First-principles data

Q: What does r2SCAN meta-GGA give for Sr2Rh2Cu (Immm)?
A: The field gradient Vzz (Cu) is -4.06 ×10²¹ V/m², the field gradient's asymmetry (Cu) is 0.96, the quadrupole coupling size (Cu) is 21.6 MHz and the highest NQR line (Cu) is 12.3 MHz.

Q: What does r2SCAN meta-GGA give for a (001) thin film of Fe2PdNi6 (film thickness ~7 Å, plane indexed on the ordered lattice)?
A: The density of states within about 0.2 eV of the Fermi level is 1.021 states/eV per atom, the spin polarisation near the Fermi level is -73.62 % and the largest spin moment on one atom is 3.122 μB.